{"formula": "TiCo₅Pt₄", "sg": "P4/mmm", "case": "same cell size and shape as TiCo₅Al₄", "xc": "PBEsol+DMFT", "Sommerfeld constant [mJ/(mol K²)]": 133.1}
{"formula": "MgAlPO", "sg": "P2", "xc": "PET-MAD, harmonic, at constant volume, on a structure that the potential relaxed and DFT didn't", "harmonic vibrational heat capacity at T = 298 K using a machine-learning force field (MLFF) [J/(mol K)]": 78.0}
{"formula": "CuAl₂O₄", "sg": "Cm", "measured": "CuAl2O4 (Fd-3m): standard entropy 111.3 J/(mol K) (298 K)", "xc": "DFT (r2SCAN)", "vibrational contribution to the entropy at 50 K [J/(mol K)]": 3.5, "vibrational contribution to the entropy at 100 K [J/(mol K)]": 16.8, "vibrational contribution to the entropy at 200 K [J/(mol K)]": 57.4, "vibrational contribution to the entropy at 298 K [J/(mol K)]": 99.4, "vibrational contribution to the entropy at 600 K [J/(mol K)]": 198.8, "vibrational contribution to the entropy at 1000 K [J/(mol K)]": 282.8}
{"formula": "YCo3P2", "sg": "Pmmn", "xc": "DFT (r2SCAN)", "distance to the convex hull [meV per atom]": 8, "E_coh [eV/atom]": 5.06, "density of states at the Fermi energy [per eV per atom]": 0.45, "γ_band [mJ/(mol K²)]": 6.36, "volumetric mass density [g/cm^3]": 7.00}
{"formula": "Cr₉CoB₆", "sg": "I4/m", "xc": "r2SCAN+DMFT at 600 K with a fixed double counting", "smaller of the magnetic-ion shares of the valence and conduction band edge states in DMFT, taken as 0 when no gap exists or a wide band sets it [%]": 0.00, "electronic heat capacity coefficient by DMFT [mJ/(mol K²)]": 38.2}
{"formula": "Ni₆₁Si₂₃Mg₁₆ metallic glass", "xc": "DFT (r2SCAN)", "remark": "a learned potential made the glass", "DOS at EF [per eV per atom]": 0.54, "bare electronic specific heat coefficient [×10⁻⁴ k_B/K per atom]": 1.6}
{"formula": "MgSiP₂", "sg": "Pna2₁", "xc": "DFT (r2SCAN)", "constant-volume heat capacity at 50 K [J/(mol K)]": 12.8, "constant-volume heat capacity at 100 K [J/(mol K)]": 35.6, "constant-volume heat capacity at 200 K [J/(mol K)]": 68.4, "constant-volume heat capacity at 298 K [J/(mol K)]": 82.8, "constant-volume heat capacity at 600 K [J/(mol K)]": 94.8, "constant-volume heat capacity at 1000 K [J/(mol K)]": 98.0}
{"formula": "NbVAl", "sg": "Imma", "xc": "PBEsol+DMFT", "Sommerfeld constant [mJ/(mol K²)]": 8.595}